NdNi₂In (Pmma) was studied in r²SCAN, where its total e–ph coupling constant equals 0.30, its partial λ of the lowest three phonon branches relative to λ_tot equals 25 %, its superconducting transition temperature neglecting 4f magnetic moments equals 0.00 K, its anisotropic superconducting Tc neglecting 4f magnetic moments equals 0.00 K, its phonon-enhanced Sommerfeld coefficient equals 6.1 mJ/(K² mol of formula units) and its N(EF) for both spins equals 0.50 per eV per atom.
Within r²SCAN, Sc₄NiPd₃ (P4/mmm) is found to have an interband part of Im ε(ω) at a photon energy of 0.5 eV of 12, an interband part of Im ε(ω) at a photon energy of 0.75 eV of 12, an interband part of Im ε(ω) at a photon energy of 1 eV of 17, an interband part of Im ε(ω) at a photon energy of 1.25 eV of 8.8, an interband part of Im ε(ω) at a photon energy of 1.5 eV of 5.6 and an interband part of Im ε(ω) at a photon energy of 2 eV of 6.4.
Within GGA-PBEsol, ordered In₀.₇₅Al₀.₂₅P₀.₅As₀.₅ (R3m) is found to have a frequency of the lowest Γ-point optical mode (negative values denote imaginary frequencies) of 37.90 cm⁻¹, a directionally averaged lattice thermal conductivity κL at 300 K of 18.14 W m-1 K-1, a lattice contribution to the thermal conductivity normal to the c axis at 300 K of 20.92 W m-1 K-1 and a mean κ_lat of the monoisotopic crystal at T = 300 K of 18.17 W m-1 K-1.
Within r²SCAN+U, with HSE06's ε∞, SrMnSeO₆ (P312) is found to have a highest phonon frequency at Γ with the non-analytical term correction of 746 cm⁻¹ and a zero-frequency birefringence of 0.89.
Within GGA-PBEsol, Co₂NbSi₂ (I4/mmm) (biaxial ε∥ = +0.8%, (100) plane) is found to have a frequency of the lowest Γ-point optical mode (negative values denote imaginary frequencies) of 148.5 cm⁻¹.
Within HSE, BaGa2O4 (Cc) is found to have a calculated electronic band gap of 4.68 eV.
CaLa₂Ru (P4/mmm) was studied in DFT-LDA, where its electronic DOS in a window of about ±0.2 eV centered on the Fermi energy equals 1.183 states/eV per atom.
SrFe₂Al₉ (P6/mmm) was studied in r²SCAN, where its Sr 4d partial density of states at the Fermi level per eV per Sr atom equals 0.15, its Fe 3d partial density of states at the Fermi level per eV per Fe atom equals 0.92 and its Al 3p partial density of states at the Fermi level per eV per Al atom equals 0.26.
CaCd₂Sb₂ (P3̄m1) (pressurized to 6 GPa) was studied in HSE, where its calculated electronic band gap equals 0.82 eV.
ordered Sc₀.₁₂₅Al₀.₈₇₅N (Cm) (T/K = 600) was studied in r²SCAN, where its 50% quantile of the κL-weighted phonon frequency distribution equals 136 cm⁻¹ and its 90% quantile of the κL-weighted phonon frequency distribution equals 398 cm⁻¹.
GdBi₂O₄Cl (P4/mmm) was studied in PBE0 (remark: without LO-TO splitting), where its highest-frequency Γ mode without LO–TO splitting equals 551 cm⁻¹.
Ca₂Zn₂P₃ (C2/m) was studied in r²SCAN, where its single-axis rms displacement u_rms (Ca, 298 K) equals 0.093 Å, its single-axis rms displacement u_rms (Zn, 298 K) equals 0.098 Å and its single-axis rms displacement u_rms (P, 298 K) equals 0.085 Å.
Within r²SCAN+rVV10, the Mo₀.₅W₀.₅Se₂/CdI₂ vdW heterojunction is found to have a binding energy per unit area of 12.67 meV/Å², a vdW gap width of 3.703 Å and an interlayer dipole step of 0.061 eV.
ErCuO3 (Pbcm) was studied in r²SCAN (remark: 4f levels left out), where its energy above the convex hull equals 12 meV/atom and its density equals 7.90 g/cm^3.
Within r²SCAN+SOC, ZrTi4Se8 (R-3m) is found to have an orbital magnetic moment of zirconium with spins along c of -0.002 μ_B and a Zr orbital magnetic moment (spin quantization axis along a) of 0.001 μ_B.
BaMgCo₂F₈ (P1̄) was studied in r²SCAN+U, where its elastic stiffness C44 equals 25.0 GPa, its elastic stiffness C55 equals 29.6 GPa, its elastic stiffness C66 equals 45.3 GPa, its elastic stiffness C14 equals 6.7 GPa, its elastic stiffness C15 equals -13.6 GPa and its elastic stiffness C16 equals 10.9 GPa.